Calculated properties

Task: estimate the r2SCAN+rVV10 result for MnGe2Se4 (C2/m).
Answer: energy of exfoliation 15.9 meV/Å²

Q: What does r2SCAN+rVV10 give for PuS2Br2 (C2/m)?
A: The energy of exfoliation is 12.3 meV/Å², the energy of exfoliation is 56 meV per atom and the exfoliation energy relative to a lower-energy bulk stacking is 12.7 meV/Å².

Q: What does r2SCAN+rVV10 give for TlInGe2Br8 (P-1)?
A: The energy of exfoliation is 14.5 meV/Å², the energy of exfoliation is 61 meV per atom and the ionisation energy I of the free-standing layer is 6.78 eV.

Q: What does r2SCAN+rVV10 give for Fe2Ga2S5 (P-3m1)?
A: The energy of exfoliation is 17.0 meV/Å² and the E_exf (no vdW term) is 2.63 meV/Å².